According to r²SCAN, PdGe in Cmcm has a volume of the unit cell of 135.1 Å³ and a number of formula units Z of 4. At the GGA-PBEsol level, Au2NaK5O2 in I4/mmm, no. 139 shows a unit-cell volume of 528.6 Å³ and a number of atoms in the cell of 20. At the r2SCAN+D4 level, NbTeSeI2 in P-1, no. 2 shows a unit cell volume (10 atoms) of 320.5 Å³. According to SevenNet-0 (machine-learned potential), Cd3MgS4 in P21/m, no. 11 has a volume of the unit cell of 321.9 Å³ and a number of formula units Z of 2. At the SevenNet-l3i5 (machine-learned potential) level, NbRbSe3 in Amm2, no. 38 shows a conventional cell volume of 286.1 Å³, a number of formula units Z of 2 and a volume per atom of 28.61 Å³. According to r²SCAN, TaSi in Pnma has a cell volume (Z = 4) of 121.2 Å³. At the MACE-MPA-0 (machine-learned potential) level, Ta3KRb2O9 in P3m1, no. 156 shows a unit cell volume of 202.8 Å³, a number of atoms in the cell of 15 and a volume per atom of 13.52 Å³. At the MACE-MPA-0+D3(BJ) (machine-learned potential) level, cubic Mg2Si shows a unit-cell volume (12 atoms) of 243.2 Å³ and a volume per atom of 20.26 Å³. According to r2SCAN+rVV10, MgSnO2 in P21/m, no. 11 has a unit cell volume (8 atoms) of 125.4 Å³. At the vdW-DF level, NbBiLi2O6 in R-3, no. 148 shows a unit-cell volume (hexagonal axes, Z = 3) of 370.0 Å³. At the r²SCAN level, Ca3VN3 in Cmcm shows a conventional cell volume (28 atoms) of 443.0 Å³ and a volume per atom of 15.82 Å³. According to r²SCAN, Mg2MnGa3 in Cmcm has a volume of the conventional unit cell of 406.8 Å³ and a number of formula units Z of 4.